Crystal & Symmetry & Functional & Remark & Result \\
\hline
AuCeOS & Cmme & OFR2 & doubtful: the run may have ended in a false, metastable or unconverged electronic or spin state; another spin order may be lower & net moment per formula unit 0.97 μB \\
Y10Si6B & P-31m & r²SCAN & - & magnetic moment per formula unit 0.52 μB \\